Calculated properties

Compound & Symmetry & System & experimental value & Method & Remark & Result \\
\hline
CdCu$_{2}$GeSeS$_{3}$ & Cm & substitutional Nd on the Cd site ($\mathrm{Nd_{Cd}}$), under the most favorable growth conditions for the defect & - & r²SCAN with HSE06 band edges & - & defect formation enthalpy with the Fermi energy at midgap 1.51 eV \\
ZrO$_{2}$ & C2/c & spin-paired calculation & ZrO2 (phase not stated): formation enthalpy = -1100.6 kJ/mol (298 K) & r²SCAN & - & formation energy -3.58 eV per atom \\
FeLuCsO$_{3}$ & Cmcm & - & - & r²SCAN+U & - & splitting between the top valence band and the next same-spin band 0.35 eV \\
CuAu-ordered AlCuS$_{2}$ & - & (0 0 1) face & - & r²SCAN & may be polar & surface formation energy 1.55 J/m2 \\
ZnAuCsSe$_{2}$ & Cmme & - & - & MACE-MPA-0 (machine-learned potential) & - & lowest q = 0 optical phonon frequency ν$_{opt}$ (minus sign if imaginary) 30.55 cm^-1 \\
C$_{10}$H$_{8}$As$_{3}$O$_{6}$Ta & C2 & - & - & LDA & doubtful: it includes the strain energy of another functional's geometry & formation energy -0.26 eV per atom \\
IrRh$_{4}$Ni & C2/c & - & - & r²SCAN & - & cell volume per atom 13.4 Å³ per atom \\
ZrSc$_{3}$ & Pmm2 & - & - & PBEsol & - & bulk resistivity at room temperature 72.7 μΩ cm \\
Cr$_{8}$TaZr$_{3}$ & R3m & - & - & r²SCAN & - & logarithmic derivative of the magnetic moment with respect to volume 15.5; K 155 GPa \\
InNiY$_{2}$ & P4/mmm & (1 1 0) face, 12.0 Å thick layer & - & r²SCAN & - & workfunction 3.38 eV \\
LaS$_{2}$H$_{2}$Cl & P2$_{1}$/m & - & - & r²SCAN+rVV10 & - & formation energy -1.46 eV per atom \\
ReAgTe$_{4}$ & P2$_{1}$/c & - & - & r²SCAN+rVV10 & - & ρ 8.85 g/cm^3; formation energy ΔE$_{cp}$ relative to the most competing phases 115 meV per atom; E$_{coh}$ 3.54 eV per atom; density of states at the Fermi energy 0.48 per eV per atom \\